DFT results

AgSrSF (space group P4/nmm) / r2SCAN+SOC / undoped conductivity over relaxation time (a, 900 K) 0.00029 ×10¹⁸ per Ω m s / undoped conductivity over relaxation time (c, 900 K) 0.00014 ×10¹⁸ per Ω m s